Calculated properties

Y2CuIr [P4/mmm] by PBEsol -> volume of the unit cell (4 atoms) 78.54 Å³